According to r2SCAN, Ti6NiBi2 (space group P-62m) has an energy above hull of 12 meV/atom, a cohesive energy of 4.40 eV/atom, a states at Fermi level of 0.49 per eV per atom, an unenhanced Sommerfeld coefficient of 10.44 mJ/(mol K²), a density of 7.64 g/cm³ and a formation energy with spin-orbit coupling of -0.231 eV/atom.
According to r2SCAN, intermetallic Zr₃Fe₈Co (space group R3m, no. 160) has an energy above hull of 80 meV/atom, a cohesive energy of 5.04 eV/atom, a states at Fermi level of 0.79 per eV per atom, an unenhanced Sommerfeld coefficient of 22.3 mJ/(mol K²) and a density of 7.63 g/cm³.
At the r2SCAN+rVV10 level, Y₈NTe₃S₃ (space group R3̄m, no. 166) shows an energy above hull of 123 meV/atom, a cohesive energy of 5.49 eV/atom, a states at Fermi level of 0.36 per eV per atom, an unenhanced Sommerfeld coefficient of 12.6 mJ/(mol K²), a density of 5.32 g/cm³ and a formation energy with spin-orbit coupling of -1.731 eV/atom.
According to PBEsol+DMFT, a (112̄0)-oriented surface of nickel(II) telluride (NiTe) (space group R3m, no. 160) (5.2 Å thin film) has an electronic heat capacity coefficient γ of 5.046 mJ/(mol K²).